First-principles data

DFT-r2SCAN gives BeCdZn2Te4 (P-4m2) (remark: doubtful) a κ$_L$ along the c axis at 300 K of 4.822 W/mK.